Computed values

With r2SCAN, we obtain for ZnCdP4 [Cc, #9] a unit cell volume of 529.7 Å³ and a number of formula units Z of 4.

Calculations on PbIrNb [F-43m, #216] with r2SCAN yield a unit cell volume (Z = 4) of 249.1 Å³.

Calculations on AlSc4N5 [C2/m, #12] with PET-MAD-S 1.6 (machine-learned potential) yield a unit cell volume of 214.0 Å³ and a number of formula units Z of 2.

With r2SCAN, we obtain for Mn2LaP4 [I4/mmm, #139] a unit cell volume (14 atoms) of 243.5 Å³ and a volume per atom of 17.39 Å³.